MnPd₂Pb intermetallic (space group Fm-3m) by r²SCAN+rVV10 → E_f -0.34 eV per atom
CePt intermetallic (space group Cmcm) by revTPSS → E_f -0.89 eV per atom [experiment: formation enthalpy -207.6 kJ/mol, or -1.076 eV/atom (298 K, high temperature calorimetry)]
Th3HgC (space group Pm-3m) by r²SCAN → E_f -0.29 eV per atom
BaFeAl₃ intermetallic (space group Pm-3m) by r²SCAN → E_f -0.17 eV per atom
Sr₁₂GdBi₁₀Cu₁₂ScS₃₆ (space group Pm) by r²SCAN → E_f -1.19 eV per atom
Sc₄ZrPd₅ intermetallic (space group P4/mmm) by r²SCAN → E_f -0.84 eV per atom
CuZnV2O6 (space group C2/m) by r²SCAN+U → E_f -1.77 eV per atom
iron germanide (Fe₇Ge) (space group Fm-3m) by r²SCAN → E_f 0.03 eV per atom
Ta₄ReWMnCr (space group Pmm2), 1/1 SL by TM (remark: doubtful: it includes the strain energy of another functional's geometry) → E_f -0.19 eV per atom
In2Si (space group Cmcm) by r²SCAN → E_f 0.16 eV per atom
potassium rhodium telluride (KRhTe₂) (space group R-3m) by BEEF-vdW → E_f -0.60 eV per atom
NaAgO (space group I4/mmm) by r²SCAN → E_f -0.92 eV per atom
ordered CdTe₀.₂₅Se₀.₇₅ (space group Pmm2) by r²SCAN+rVV10 → E_f -0.67 eV per atom
FeCo2Sn3 (space group Pmma) by r²SCAN → E_f 0.07 eV per atom
Y₁₁Pt₄Zn₉ intermetallic (space group Cmmm) by r²SCAN → E_f -0.69 eV per atom
YMgPd4In2 (space group R-3m) by r²SCAN → E_f -0.77 eV per atom
scheelite-type lead(II) tungstate by BEEF-vdW, with its ensemble's spread → E_f -1.98 eV per atom [experiment: formation enthalpy -1121 kJ/mol (tetragonal)]
titanium manganese silicide (Ti₂Mn₃Si) (space group P6₃/mmc) by r²SCAN → E_f -0.38 eV per atom
SrPdAg intermetallic (space group P-6m2) by r²SCAN → E_f -0.41 eV per atom
NbF₅ (niobium pentafluoride) (space group C2/m) by PBEsol (remark: it relaxed far from the starting structure) → E_f -3.11 eV per atom [experiment: formation enthalpy -1814 kJ/mol, or -3.133 eV/atom (MoF5 type)]
LiCdPTe₄ (space group I-4) by BEEF-vdW → E_f -0.23 eV per atom
Ti₄CAs₂N (space group P-3m1) by r²SCAN+SOC → E_f -1.25 eV per atom
Ti₃Mo₄ intermetallic (space group I4/mmm) by HSE06 → E_f -0.08 eV per atom
LaCdPS (space group R-3m) by WC (remark: doubtful: it includes the strain energy of another functional's geometry) → E_f -1.19 eV per atom